Simulation summary

Crystal, Symmetry, Functional, Result
hexagonal Zr3Ti3WSb2, P-62m, r²SCAN, cell volume V 182.0 Å³; number of formula units Z 1
CdHgZn2Se4, Pm, PBEsol+D3(BJ), cell volume V (8 atoms) 201.4 Å³
KURuO6, F-43m, r2SCAN+U, cell volume V (Z = 4) 516.2 Å³
orthorhombic Ti2NbN3, Cmmm, MACE-MPA-0 (machine-learned potential), cell volume V (24 atoms) 240.4 Å³; volume per atom 10.02 Å³
TlCdInCl6, P312, PET-MAD-S 1.6 (machine-learned potential), cell volume V (9 atoms) 277.5 Å³; volume per atom 30.84 Å³
monoclinic NiAuBi3, P21/m, r2SCAN+rVV10, cell volume V 244.0 Å³; number of formula units Z 2; volume per atom 24.40 Å³
trigonal NiPd, P-3m1, SevenNet-0 (machine-learned potential), cell volume V 53.21 Å³; number of formula units Z 2
trigonal Hf2ZrSe4Te2, P3m1, rev-vdW-DF2, cell volume V 238.1 Å³; number of atoms in the cell 9; volume per atom 26.45 Å³